First-principles data

Compound & Space group & System & Theory & Remark & Energy of formation [eV/atom] & experimental value \\
\hline
Hf$_{6}$C & No. 162 & - & DFT-r2SCAN & - & -0.28 & - \\
Sr$_{2}$CaI$_{6}$ & No. 189 & - & MACE-MPA-0 (machine-learned potential) & - & -1.75 & - \\
Sc$_{2}$GeSe$_{4}$ & No. 12 & - & DFT-HSE06 & - & -1.41 & - \\
SnHg4Se2Te3 & R3m & - & PET-OMAD-S (machine-learned potential) & - & -0.13 & - \\
Zr$_{2}$MoB$_{6}$ & No. 191 & - & r2SCAN+SOC & doubtful: it includes the strain energy of another functional's geometry & -0.79 & - \\
InTi$_{4}$SiC$_{2}$ & P$\bar{6}$m2, #187 & - & DFT (LDA) & - & -0.83 & - \\
HfTi$_{2}$Ni$_{2}$Pd$_{2}$As$_{4}$ & No. 6 & - & DFT-r2SCAN & - & -0.78 & - \\
Heusler Ni$_{2}$ZrGa & No. 225 & - & DFT-r2SCAN & - & -0.54 & - \\
V2CO & P63/mmc & - & MS-PBEl & - & -1.14 & - \\
Ni$_{2}$HfGe & No. 63 & - & DFT-r2SCAN & - & -0.58 & - \\
ZnIn$_{2}$S$_{2}$Se$_{2}$ & No. 1 & - & DFT-r2SCAN & - & -0.79 & - \\
NiCu$_{3}$Al$_{4}$ & No. 65 & - & DFT-PBEsol & - & -0.33 & - \\
Mo$_{2}$C & No. 60 & - & DFT-r2SCAN & - & -0.13 & formation enthalpy -52.3 kJ/mol (orthorhombic, 298 K) \\
Sc$_{3}$NiZn$_{2}$ & No. 123 & - & r2SCAN+rVV10 & - & -0.44 & - \\
LiVO$_{3}$ & No. 15 & - & DFT-r2SCAN & - & -2.53 & - \\
Fe$_{3}$In$_{2}$B$_{2}$ & No. 65 & ferromagnetic configuration & DFT-r2SCAN & doubtful: it includes the strain energy of another functional's geometry & 0.09 & - \\